DFT results

At the r²SCAN+rVV10 level, C2H2CuN3 in P-1 shows an E above hull of 212 meV atom⁻¹, a cohesive energy of the solid of 4.76 eV/atom and a density ρ of 2.73 g/cm3. At the r2SCAN meta-GGA level, BaAg2Pa2O7 in Immm shows an E above hull of 68 meV atom⁻¹, a cohesive energy of the solid of 6.18 eV/atom, a density ρ of 7.68 g/cm3 and an energy of formation including the spin-orbit interaction of -2.829 eV/atom.